Within HSE06, GePS [Pnma, no. 62] is found to have a calculated lowest direct bandgap of 1.80 eV.
Within r²SCAN + spin-orbit coupling, Tl2TiI4Br2 [C2/m] is found to have a spin-splitting energy ΔE (VB) of 0.00 meV, a k-linear spin-splitting coefficient of the valence band of 0.00 eV Å, a conduction-band spin splitting of 0.00 meV and a CB spin-splitting coefficient α of 0.00 eV Å.
Within r2SCAN, Ba$_{3}$Nb$_{4}$O$_{13}$ [P4/mmm, no. 123] is found to have a calculated lowest direct bandgap of 1.42 eV.
Within r2SCAN, LuAu3 [Pmmn] is found to have a Lu 5d PDOS at E$_{F}$ (states/eV/Lu atom) of 0.56, a Lu 4f PDOS at E$_{F}$ (states/eV/Lu atom) of 0.001 and an Au 5d PDOS at E$_{F}$ (states/eV/Au atom) of 0.059.
Within HSE06, Ca$_{2}$LuSbO$_{6}$ [R$\bar{3}$, no. 148] is found to have a calculated band gap of 5.6 eV.
BaAl2Se4 [Cccm] was studied in PBEsol, where its static k value equals 9.
PbSn$_{4}$S$_{5}$ [R$\bar{3}$m, no. 166] was studied in MACE-MPA-0 (machine-learned potential), where its softest optical mode frequency at q = 0 (negative if unstable) equals -34.26 1/cm.
SnH$_{5}$C$_{2}$PO$_{3}$ [Cc, no. 9] was studied in r²SCAN+rVV10, where its Bader partial charge averaged over Sn sites equals 1.50 e, its Bader partial charge averaged over H sites equals 0.03 e, its Bader partial charge averaged over C sites equals -0.36 e, its Bader partial charge averaged over P sites equals 3.65 e and its Bader partial charge averaged over O sites equals -1.53 e.